First-principles data

Task: estimate the DFT-r2SCAN result for MgTi (P4/nmm).
Answer: conventional cell volume (4 atoms) 77.76 Å³

Task: estimate the PET-MAD-S 1.6 (machine-learned potential) result for tetragonal W$_2$Mo (I4/mmm, #139).
Answer: conventional cell volume 95.29 Å³ and number of atoms in the cell 6

Task: estimate the PET-OMat-S+D3(BJ) (machine-learned potential) result for chalcopyrite MgSnAs2 (I-42d).
Answer: conventional cell volume (16 atoms) 439.5 Å³ and volume per atom 27.47 Å³

Task: estimate the BEEF-vdW result for hexagonal HfSe (P$\bar{6}$m2, #187).
Answer: conventional cell volume (2 atoms) 39.18 Å³ and volume per atom 19.59 Å³

Task: estimate the PET-OMAD-S (machine-learned potential) result for monoclinic La$_4$ZnCd$_2$HgSi$_4$ (C2, #5).
Answer: conventional cell volume 562.1 Å³ and number of formula units Z 2

Q: What does DFT-r2SCAN give for rhombohedral In$_7$GaP$_5$Sb$_3$ (R3m, #160)?
A: The conventional cell volume (hexagonal axes) is 1361 Å³ and the number of formula units Z is 3.

Q: What does PET-OMAD-S (machine-learned potential) give for tetragonal KRh$_2$P$_2$ (I4/mmm, #139)?
A: The conventional cell volume is 194.1 Å³, the number of atoms in the cell is 10 and the volume per atom is 19.41 Å³.

Q: What does optB88-vdW give for PtCo3Al4 (P4/mmm)?
A: The conventional cell volume (8 atoms) is 100.1 Å³.

Task: estimate the DFT-PBEsol result for trigonal AuPd$_2$CuSn$_2$ (P$\bar{3}$m1, #164).
Answer: conventional cell volume (Z = 1) 100.7 Å³

Q: What does PBE+D3 give for rhombohedral ordered In$_{0.5}$Ga$_{0.5}$N (R$\bar{3}$m, #166)?
A: The conventional cell volume (hexagonal axes, 12 atoms) is 134.0 Å³.

Task: estimate the PET-OMat-S (machine-learned potential) result for rhombohedral Mg$_2$AsH (R$\bar{3}$m, #166).
Answer: conventional cell volume (hexagonal axes, 12 atoms) 192.9 Å³

Q: What does DFT-r2SCAN give for cubic Pd$_6$HfO$_8$ (Fm$\bar{3}$m, #225)?
A: The conventional cell volume (60 atoms) is 858.0 Å³ and the volume per atom is 14.30 Å³.

Q: What does DFT-PBEsol give for rhombohedral GePb$_3$C$_3$Sn (R3m, #160)?
A: The conventional cell volume (hexagonal axes) is 492.5 Å³ and the number of formula units Z is 3.

Q: What does DFT-r2SCAN give for orthorhombic YRh$_3$Si$_2$ (Imma, #74)?
A: The conventional cell volume (Z = 4) is 377.0 Å³.

Task: estimate the MACE-MPA-0 (machine-learned potential) result for NaCl-type tin monosulfide.
Answer: conventional cell volume 201.1 Å³ and number of atoms in the cell 8

Task: estimate the SevenNet-0+D3(BJ) (machine-learned potential) result for orthorhombic C$_4$H$_{11}$NO$_2$Se (Pmn2$_1$, #31).
Answer: conventional cell volume 341.0 Å³ and number of atoms in the cell 38

Q: What does DFT-r2SCAN give for ZnNbN2 (R3m)?
A: The conventional cell volume (hexagonal axes) is 135.0 Å³ and the number of formula units Z is 3.

Q: What does DFT-r2SCAN give for CsTbS2 (I4/mcm)?
A: The conventional cell volume is 531.8 Å³ and the number of formula units Z is 4.

Q: What does SevenNet-l3i5 (machine-learned potential) give for hexagonal MnRhP (P$\bar{6}$2m, #189)?
A: The conventional cell volume (9 atoms) is 114.4 Å³.

Task: estimate the DFT-r2SCAN result for hexagonal Zr$_3$Ru$_4$Al$_{12}$ (P6$_3$/mmc, #194).
Answer: conventional cell volume (Z = 2) 598.5 Å³

Q: What does DFT-r2SCAN give for LuSc2S3 (P-3m1)?
A: The conventional cell volume (6 atoms) is 109.4 Å³.

Q: What does DFT-PBEsol give for ScAl4N5 (Immm)?
A: The conventional cell volume is 178.7 Å³ and the number of formula units Z is 2.

Task: estimate the DFT-r2SCAN result for tetragonal ScCo$_2$RhB (P4/mmm, #123).
Answer: conventional cell volume 61.60 Å³ and number of atoms in the cell 5

Q: What does rev-vdW-DF2 give for Ge2SeCTe5 (P3m1)?
A: The conventional cell volume is 227.2 Å³ and the number of atoms in the cell is 9.

Task: estimate the r2SCAN+rVV10 result for RbCuSb2Se3S (Cmcm).
Answer: conventional cell volume 826.2 Å³ and number of atoms in the cell 32

Task: estimate the DFT-r2SCAN result for PbCePa2O8 (I-4m2).
Answer: conventional cell volume 328.3 Å³, number of atoms in the cell 24 and volume per atom 13.68 Å³

Q: What does DFT-r2SCAN give for monoclinic magnesium pyrosulfate (P2$_1$/c, #14)?
A: The conventional cell volume is 517.2 Å³, the number of formula units Z is 4 and the volume per atom is 12.93 Å³.

Q: What does DFT-PBE give for K3S2O (P3)?
A: The conventional cell volume (Z = 2) is 326.6 Å³.

Task: estimate the MACE-MPA-0 (machine-learned potential) result for hcp Ru (P63/mmc).
Answer: conventional cell volume (2 atoms) 27.73 Å³

Q: What does DFT-PBEsol give for orthorhombic Y$_2$PtCu (Amm2, #38)?
A: The conventional cell volume (Z = 2) is 169.6 Å³.

Task: estimate the DFT-r2SCAN result for tetragonal Ca$_2$RhH$_6$ (P4/mmm, #123).
Answer: conventional cell volume 92.61 Å³ and number of atoms in the cell 9

Task: estimate the optB86b-vdW result for cubic ZrOs$_2$Sn (Fm$\bar{3}$m, #225).
Answer: conventional cell volume (16 atoms) 272.2 Å³